Calculated properties

Ba₃Al₃Si (barium aluminum silicide) (Imm2, no. 44) / DFT (r2SCAN) / largest site-resolved magnetic moment: 0.09 μB / magnetisation μ0M: 0.04 T / magnitude of the spin polarisation P at the Fermi energy: 9 % / magnetic energy difference ΔE = E_other − EFM (lowest-energy other order): 9 meV per magnetic atom
Fe₅NiPt₂ intermetallic (P4̄m2, no. 115) / DFT (r2SCAN) / largest site-resolved magnetic moment: 3.17 μB / magnetisation μ0M: 1.86 T / magnitude of the spin polarisation P at the Fermi energy: 51 % / magnetic energy difference ΔE = E_other − EFM (lowest-energy other order): 138 meV per magnetic atom
NiSO4·H2O (C2/c) / r2SCAN+U+rVV10 / largest site-resolved magnetic moment: 1.73 μB / magnetisation μ0M: 0.00 T / magnetic energy difference ΔE = E_other − EFM (lowest-energy other order): -3 meV per magnetic atom
NaCuMn2F8 (P-1) / DFT (r2SCAN) / largest site-resolved magnetic moment: 4.08 μB / magnetisation μ0M: 0.63 T / magnetic energy difference ΔE = E_other − EFM (lowest-energy other order): -61 meV per magnetic atom